DFT results

Rb2PbCr2O8 [R-3m], (0001) surface, ending in Rb over 3 O, from the bulk band edges by hybrid DFT (HSE06) => conduction band minimum below the vacuum level 1.6 eV
W2RuSe4 [P-1], (100) face, slab thickness = 13.1 Å by DFT-PBEsol => conduction band minimum below the vacuum level 4.3 eV